DFT results

At the r2SCAN meta-GGA level, NdMg2Ni9 (R-3m) shows a resistivity–mean free path product along the worst axis of 17.3 ×10⁻¹⁶ Ω m² and a spin polarisation of the current of 19 %.
At the r²SCAN with spin–orbit coupling level, H1 K2 S4 Sb1 Zn1 (P1̄, #2) shows a SOC-induced valence-band spin splitting of 0.00 meV, a linear-in-k valence-band spin-splitting parameter of 0.00 eV Å, a spin splitting of the conduction band of 0.00 meV and a spin-splitting parameter α of the conduction band of 0.00 eV Å.
According to r²SCAN+U, F5 Pu1 Rb2 (Pnma, #62) has an avg. Bader vol. (Rb) of 24.7 Å³, an avg. Bader vol. (Pu) of 18.5 Å³ and an avg. Bader vol. (F) of 16.4 Å³.
At the r²SCAN+rVV10 level, Rb₂(C₆HO₄Cl₂)₂(C₆H₂O₄Cl₂)·6H₂O (P1̄, #2) shows a pressure coefficient of the band gap dE_g/dP of 49.3 meV/GPa, a theoretical ∂E_g/∂(ln V) of -1.03 eV, a theoretical hydrostatic deformation potential of the lowest direct gap (dE/d ln V) of -1.03 eV and an incompressibility K of 20.9 GPa.
At the r²SCAN shifted to the HSE06 gap level, Ag1 F2 (Cmce, #64) shows an a-axis refractive index at 589 nm of 2.84, a n_b(589 nm) of 1.73 and a n_c(589 nm) of 2.68.
According to r2SCAN meta-GGA, CmFe₂AsN (Cmcm, #63) has a formation energy from the elements of -0.72 eV/atom.
At the HSE06 with spin–orbit coupling level, hole transport in brucite (Mg(OH)₂) shows a maximum power factor divided by relaxation time at 300 K of 20 ×10¹⁰ W/(m K² s), a maximum power factor divided by relaxation time at 600 K of 45 ×10¹⁰ W/(m K² s) and a maximum power factor divided by relaxation time at 900 K of 64 ×10¹⁰ W/(m K² s).
At the r²SCAN+rVV10 level, Ba2SrCaTe4 (P2/m) shows a bulk-to-shear modulus ratio of 1.68, a longitudinal acoustic velocity of 3.60 km s⁻¹, a v_t of 2.07 km s⁻¹, a mean acoustic wave velocity of 2.30 km s⁻¹, a T_D of 203 K and a minimum lattice thermal conductivity of 0.38 W/m·K.